First-principles data

1. CaMn4O8 [P21/c]: HSE06 magnetic moment 0.00 μB/atom
2. BaHfSnTe5 [P2_1/m]: r²SCAN magnetic moment 0.00 μB/atom
3. Tl3Mn2SnCl9 [P-3m1]: r2SCAN+U+rVV10 magnetic moment 0.00 μB/atom
4. Ta(CN2)N [Pm]: r2SCAN+rVV10 magnetic moment 0.00 μB/atom
5. CoTiW2S6 [P-6m2]: r2SCAN+rVV10 (remark: the magnetic order is undecided) magnetic moment 0.00 μB/atom
6. Mg6MnO8 [Fm-3m], +1% uniaxial strain along [001], other dimensions held: vdW-DF-C09 magnetic moment 0.20 μB/atom
7. NaVSi2O6 [C2/c]: optB88-vdW (remark: in its own antiferromagnetic order) magnetic moment 0.00 μB/atom
8. LiFeHf2O6 [R3]: PBEsol magnetic moment 0.50 μB/atom
9. Y5RuSi2 [Pbam]: r²SCAN magnetic moment 0.05 μB/atom
10. Rb2VSe5(0 0 1) surface [C2], 4.9 Å film: HSE06 (remark: not the ground state) magnetic moment 0.12 μB/atom
11. VSeS [R-3m]: r2SCAN+rVV10 magnetic moment 0.35 μB/atom
12. Mg2VGa3 [Cmcm]: r²SCAN magnetic moment 0.00 μB/atom
13. CaMnSb2 [P4/nmm], +1.5% biaxial strain in the (001) plane: PBEsol magnetic moment 0.00 μB/atom
14. MnPaReO6 [P-31c]: r2SCAN+U magnetic moment 0.33 μB/atom
15. Rb3U2O7 [Cmcm]: r2SCAN+U magnetic moment 0.08 μB/atom
16. Cs2NiPu3O12 [R-3m]: r²SCAN magnetic moment 0.33 μB/atom